Calculated properties

Crystal & Symmetry & Theory & Result \\
\hline
MnRhSb & F4̄3m, #216 & DFT (r2SCAN) & volume of the conventional unit cell (12 atoms) 227.0 Å³ \\
TaNb₄CN₄ & P6̄m2, #187 & DFT-PBE & volume of the conventional unit cell 110.0 Å³; number of atoms in the cell 10 \\
Al₂CF₂ & P3̄m1, #164 & PET-MAD-S 1.6 (machine-learned potential) & volume of the conventional unit cell (5 atoms) 52.95 Å³ \\
Sr₂Ir₃Ge & R3̄m, #166 & DFT (r2SCAN) & volume of the conventional unit cell (hexagonal axes, Z = 3) 342.9 Å³ \\
NaGaIn₂Cl₆ & R3̄, #148 & PET-MAD-S 1.6 (machine-learned potential) & volume of the conventional unit cell (hexagonal axes) 782.0 Å³; number of formula units Z 3; volume per atom 26.07 Å³ \\
alpha-CaF₂ & - & rSCAN & volume of the conventional unit cell (12 atoms) 160.6 Å³ \\
LiHfS₂ & Fd3̄m, #227 & DFT (r2SCAN) & volume of the conventional unit cell 1097 Å³; number of formula units Z 16; volume per atom 17.14 Å³ \\
Na₂Mn₂Cl₇ & C2/m, #12 & r²SCAN+U & volume of the conventional unit cell 524.9 Å³; number of formula units Z 2 \\
BiSb₃Te₆ & R3m, #160 & PBE+D3(BJ) & volume of the conventional unit cell (hexagonal axes, Z = 3) 959.6 Å³ \\
InGa₄As₃Sb₂ & Cm, #8 & SevenNet-0 (machine-learned potential) & volume of the conventional unit cell (20 atoms) 545.2 Å³; volume per atom 27.26 Å³ \\
Cs₂FeCdC₆N₆ & Fm3̄m, #225 & DFT-PBE & volume of the conventional unit cell 1264 Å³; number of atoms in the cell 64 \\
hexagonal diamond Si & P6₃/mmc, #194 & EDIP (force field) & volume of the conventional unit cell (4 atoms) 80.07 Å³ \\